Calculated properties

1. Ir1 Pt1 (P4/nmm, #129): DFT (PBEsol) softest optical mode frequency at q = 0 (negative if unstable) 89.57 1/cm, orientation-averaged linear thermal expansion coefficient αL(300 K) 6.892 ×10⁻⁶ K⁻¹, average Grüneisen parameter at room temperature 2.413, molar heat capacity at constant pressure and 300 K 50.30 J/(mol K), entropy at 298.15 K 75.16 J/(mol K)
2. Al2 Ir1 Rh1 (Fm-3m, #225): r2SCAN meta-GGA softest optical mode frequency at q = 0 (negative if unstable) 188.8 1/cm, orientation-averaged linear thermal expansion coefficient αL(300 K) 7.914 ×10⁻⁶ K⁻¹, average Grüneisen parameter at room temperature 1.995, molar heat capacity at constant pressure and 300 K 90.72 J/(mol K), entropy at 298.15 K 103.92 J/(mol K)